DFT results

According to r2SCAN+U, Ba3Ni2Cr(P2O7)3 in P-1 (remark: the magnetic order is undecided) has a maximum magnetic moment on an individual atom of 3.12 Bohr magnetons, a saturation magnetic polarisation Js of 0.11 T and a magnetic energy difference ΔE = E_other − EFM (lowest-energy other order) of -3 meV per magnetic atom. At the DFT-PBEsol level, CaNbB₄ in #191 shows a c33 of 363.8 GPa, a c44 of 168.4 GPa, a ν (Hill average) of 0.132, a longitudinal sound velocity vl (polycrystalline) of 9.704 km/s, a polycrystalline transverse sound velocity of 6.318 km/s and an elastic Debye temperature θD of 949.4 K.